Calculated properties

[r2SCAN meta-GGA] monoclinic Ga₃V₄Nb₂N₃ in C2/c: E_hull = 47 meV/atom, cohesive energy (E_coh) = 5.38 eV atom⁻¹, Fermi-level density of states = 0.43 per eV per atom, bare electronic specific heat coefficient γ = 12.0 mJ/(mol K²), density = 7.26 g/cm3
[r2SCAN meta-GGA] Mn4CoGaN2 in P-6m2: E_hull = 148 meV/atom, cohesive energy (E_coh) = 4.07 eV atom⁻¹, Fermi-level density of states = 0.44 per eV per atom, bare electronic specific heat coefficient γ = 8.32 mJ/(mol K²), density = 6.85 g/cm3
[r2SCAN meta-GGA] Nb2Ni3Zn in Fmmm: E_hull = 64 meV/atom, cohesive energy (E_coh) = 4.90 eV atom⁻¹, Fermi-level density of states = 0.66 per eV per atom, bare electronic specific heat coefficient γ = 9.36 mJ/(mol K²), density = 8.95 g/cm3
[r2SCAN meta-GGA] tetragonal Ir₂EuGe₂ in I4/mmm: E_hull = 0.0 meV/atom, cohesive energy (E_coh) = 5.62 eV atom⁻¹, Fermi-level density of states = 0.47 per eV per atom, bare electronic specific heat coefficient γ = 5.50 mJ/(mol K²), density = 12.34 g/cm3, E_form (SOC) = -0.763 eV atom⁻¹